First-principles data

At the r2SCAN level, rhombohedral CuPd3Sb8 in R-3, no. 148 shows a Vzz at the Pd nucleus of -2.17 ×10²¹ V/m², an asymmetry parameter of the electric field gradient at Pd of 0.39, a Pd quadrupolar coupling magnitude of 34.6 MHz, a highest ν_NQR(Pd) of 10.1 MHz, a Vzz at the Cu nucleus of -0.99 ×10²¹ V/m² and an asymmetry parameter of the electric field gradient at Cu of 0.00.
According to r2SCAN, Zr2TiZn2 in Cmmm has a Vzz at the Zr nucleus of -6.26 ×10²¹ V/m², an asymmetry parameter of the electric field gradient at Zr of 0.38, a Zr quadrupolar coupling magnitude of 26.6 MHz, a highest ν_NQR(Zr) of 7.77 MHz, a Vzz at the Ti nucleus of 1.49 ×10²¹ V/m² and an asymmetry parameter of the electric field gradient at Ti of 0.39.
According to r2SCAN, sodalite-type Al3BrGe3Li4O12 has a Vzz at the Li nucleus of 0.059 ×10²¹ V/m², an asymmetry parameter of the electric field gradient at Li of 0.00, a Li quadrupolar coupling magnitude of 0.057 MHz, a highest ν_NQR(Li) of 0.028 MHz, a Vzz at the Al nucleus of 0.072 ×10²¹ V/m² and an asymmetry parameter of the electric field gradient at Al of 0.00.
According to r2SCAN, SrPdIn2Ge in I4mm has a Vzz at the Sr nucleus of 4.09 ×10²¹ V/m², an asymmetry parameter of the electric field gradient at Sr of 0.00, a Sr quadrupolar coupling magnitude of 30.1 MHz, a highest ν_NQR(Sr) of 5.02 MHz, a Vzz at the Pd nucleus of -4.96 ×10²¹ V/m² and an asymmetry parameter of the electric field gradient at Pd of 0.00.
At the r2SCAN+U level, Cs2KTiF6 in Immm shows a Vzz at the Cs nucleus of -1.02 ×10²¹ V/m², an asymmetry parameter of the electric field gradient at Cs of 0.40, a Cs quadrupolar coupling magnitude of 0.085 MHz, a highest ν_NQR(Cs) of 0.018 MHz, a Vzz at the K nucleus of -0.21 ×10²¹ V/m² and an asymmetry parameter of the electric field gradient at K of 0.38.
At the r2SCAN level, tetragonal Al4HfRh5 in P4/mmm, no. 123 shows a Vzz at the Hf nucleus of -15.8 ×10²¹ V/m², an asymmetry parameter of the electric field gradient at Hf of 0.00, a Hf quadrupolar coupling magnitude of 1288 MHz and a highest ν_NQR(Hf) of 276 MHz.
According to r2SCAN+rVV10, monoclinic GeI3Na in P21/m, no. 11 has a Vzz at the Na nucleus of -0.153 ×10²¹ V/m², an asymmetry parameter of the electric field gradient at Na of 0.23, a Na quadrupolar coupling magnitude of 0.386 MHz, a highest ν_NQR(Na) of 0.195 MHz, a Vzz at the Ge nucleus of -1.09 ×10²¹ V/m² and an asymmetry parameter of the electric field gradient at Ge of 0.35.
According to r2SCAN, tetragonal AgAlCa2 in P4/mmm, no. 123 has a Vzz at the Ca nucleus of -0.63 ×10²¹ V/m², an asymmetry parameter of the electric field gradient at Ca of 0.82, a Ca quadrupolar coupling magnitude of 0.617 MHz, a highest ν_NQR(Ca) of 0.123 MHz, a Vzz at the Ag nucleus of 2.96 ×10²¹ V/m² and an asymmetry parameter of the electric field gradient at Ag of 0.00.
At the r2SCAN level, cubic O6Sc3Y in Ia-3, no. 206 shows a Vzz at the O nucleus of -1.97 ×10²¹ V/m², an asymmetry parameter of the electric field gradient at O of 0.61, an O quadrupolar coupling magnitude of 1.22 MHz and a highest ν_NQR(O) of 0.344 MHz.
At the r2SCAN+rVV10 level, rhombohedral BaLaS2 in R-3m, no. 166 shows a Vzz at the Ba nucleus of -4.84 ×10²¹ V/m², an asymmetry parameter of the electric field gradient at Ba of 0.00, a Ba quadrupolar coupling magnitude of 27.6 MHz, a highest ν_NQR(Ba) of 13.8 MHz, a Vzz at the La nucleus of 2.68 ×10²¹ V/m² and an asymmetry parameter of the electric field gradient at La of 0.00.
According to r2SCAN+rVV10, triclinic C24H34Cl2N4NiO4P2S4 in P-1, no. 2 has a Vzz at the Cl nucleus of 34.6 ×10²¹ V/m², an asymmetry parameter of the electric field gradient at Cl of 0.12, a Cl quadrupolar coupling magnitude of 68.4 MHz and a highest ν_NQR(Cl) of 34.3 MHz.
At the r2SCAN level, orthorhombic CuIrPtS4 in Imma, no. 74 shows a Vzz at the Cu nucleus of -0.23 ×10²¹ V/m², a Cu quadrupolar coupling magnitude of 1.24 MHz and a highest ν_NQR(Cu) of 0.664 MHz.